Simulation summary

According to r2SCAN, NaPd3Ge2 [P6/mmm] has a maximum zone-center phonon frequency without the nonanalytic correction of 240 1/cm, a lowest optical phonon frequency of 57 1/cm and a frequency of Na vibrating in phase with its periodic images of 121 1/cm.